Within DFT (r2SCAN), MoTa2N5 (space group Pma2, #28) is found to have a conventional cell volume of 402.6 Å³ and a number of formula units Z of 4. Within r2SCAN+rVV10, Rb2TiTe5 (space group I4/mcm) is found to have a volume of the conventional unit cell of 1174 Å³ and a number of formula units Z of 4.